First-principles data

[rVV10] tetragonal bromine (I4/m): cell volume V (16 atoms) = 561.3 Å³
[PBEsol] layered LCO: cell volume V (hexagonal axes) = 94.70 Å³, number of atoms in the cell = 12
[r2SCAN+U+rVV10] rhombohedral cesium hexabromotungstate(V) (R3m): cell volume V (hexagonal axes) = 877.2 Å³, number of atoms in the cell = 24, volume per atom = 36.55 Å³
[r2SCAN+rVV10] cubic ThPb3 (Pm-3m): cell volume V = 115.0 Å³, number of atoms in the cell = 4
[r2SCANh] Rb2CoTe3O12 (R-3m): cell volume V (hexagonal axes, 54 atoms) = 735.5 Å³
[PBEsol] rhombohedral copper aluminum diselenide (R3m): cell volume V (hexagonal axes, Z = 3) = 257.4 Å³
[PBEsol] orthorhombic BaPdF5 (Immm): cell volume V (Z = 2) = 258.2 Å³
[r2SCAN] Fe7Ge3 (C2/m): cell volume V = 251.2 Å³, number of formula units Z = 2, volume per atom = 12.56 Å³
[PBE] rhombohedral Mn4Co4NiSn (R3m): cell volume V (hexagonal axes) = 376.5 Å³, number of atoms in the cell = 30
[PBE] monoclinic Mg3Hg3Se5S (Cm): cell volume V (Z = 2) = 674.9 Å³, volume per atom = 28.12 Å³
[MACE-MPA-0 (machine-learned potential)] orthorhombic Hf2CoPt3Si4 (C222): cell volume V = 302.6 Å³, number of formula units Z = 2, volume per atom = 15.13 Å³
[r2SCAN+U] monoclinic RbNiFeF7 (Pc): cell volume V = 273.4 Å³, number of atoms in the cell = 20
[r2SCAN+SOC] tetragonal HfZn8 (I4/mmm): cell volume V = 269.0 Å³, number of atoms in the cell = 18, volume per atom = 14.95 Å³
[PBEsol] trigonal Ga2AlN2Sb (P3m1): cell volume V (12 atoms) = 188.3 Å³
[EAM (force field)] fcc silver: cell volume V (4 atoms) = 68.41 Å³, volume per atom = 17.10 Å³
[EAM (force field)] orthorhombic Co3NiCu4 (Fmm2): cell volume V (Z = 4) = 367.1 Å³
[r2SCAN+D3(BJ)] tetragonal RhSn2 (I4/mcm): cell volume V = 232.6 Å³, number of formula units Z = 4, volume per atom = 19.39 Å³
[optB86b-vdW] rhombohedral NaPt2S3 (R-3m): cell volume V (hexagonal axes) = 733.0 Å³, number of atoms in the cell = 36, volume per atom = 20.36 Å³
[r2SCAN] cascandite (CaScSi3O8(OH)): cell volume V = 345.9 Å³, number of atoms in the cell = 30
[r2SCAN+rVV10] Pb3SnO5 (P21): cell volume V = 327.1 Å³, number of atoms in the cell = 18
[PET-MAD-S 1.6 (machine-learned potential)] NiAgIn3 (P3m1): cell volume V = 99.11 Å³, number of atoms in the cell = 5, volume per atom = 19.82 Å³
[PBEsol] tetragonal BaPtGa (P4/nmm): cell volume V = 160.0 Å³, number of formula units Z = 2
[r2SCAN] orthorhombic Y2Rh5Ga4 (Fmmm): cell volume V = 781.4 Å³, number of atoms in the cell = 44
[SevenNet-l3i5 (machine-learned potential)] rock-salt lithium fluoride: cell volume V (Z = 4) = 68.17 Å³, volume per atom = 8.521 Å³
[ωB97X] hexagonal NaYbSe2 (P6_3/mmc): cell volume V = 206.1 Å³, number of atoms in the cell = 8
[r2SCAN+rVV10] monoclinic NaAgBiCl6 (C2/c): cell volume V (36 atoms) = 951.1 Å³
[PBE] tetragonal RuNi (P4/mmm): cell volume V (Z = 1) = 24.91 Å³
[HSE06] orthorhombic TaMoNiPt (Pmmm): cell volume V (Z = 1) = 58.02 Å³
[PBEsol] CuPt-ordered Ga2PAs (R3m): cell volume V (hexagonal axes, 12 atoms) = 256.1 Å³
[HSE06] hexagonal InVSe2 (P-6m2): cell volume V (Z = 1) = 84.57 Å³
[r2SCAN+D3(BJ)] trigonal Bi4Sb2S3 (P-3m1): cell volume V (9 atoms) = 255.3 Å³
[LDA] monoclinic Cd2Si2P3As (C2): cell volume V = 338.8 Å³, number of atoms in the cell = 16, volume per atom = 21.18 Å³